Simulation summary

## SrSn2Bi2 (space group P21/m)
r2SCAN+rVV10 results
density of electronic states at εF: 0.36 per eV per atom

## Ru5Ga4Ge (space group P4/mmm)
r2SCAN results
density of electronic states at εF: 0.77 per eV per atom

## Ti6CoRh (space group I4/mmm)
r2SCAN results
density of electronic states at εF: 1.00 per eV per atom

## Ti6IrGa (space group Pm-3)
r2SCAN results
density of electronic states at εF: 0.65 per eV per atom

## Ti6RhP2 (space group P-62m)
r2SCAN results
density of electronic states at εF: 0.89 per eV per atom

## La2Ru2I (space group P63/mmc)
r2SCAN+rVV10 results
density of electronic states at εF: 0.31 per eV per atom

## Mg2In8Sn (space group P4/mmm)
r2SCAN results
density of electronic states at εF: 0.42 per eV per atom

## SrLaAu4 (space group Immm)
r2SCAN results
density of electronic states at εF: 0.64 per eV per atom

## ZrMnNi6 (space group P4/mmm)
r2SCAN results
density of electronic states at εF: 0.54 per eV per atom

## K2Hg2Br5 (space group C2/m)
r2SCAN+rVV10 results
density of electronic states at εF: 0.074 per eV per atom

## YPtSn4 (space group Cmcm)
r2SCAN results
density of electronic states at εF: 0.44 per eV per atom

## CsK2Pt3P2 (space group R-3m)
r2SCAN+rVV10 results
density of electronic states at εF: 0.60 per eV per atom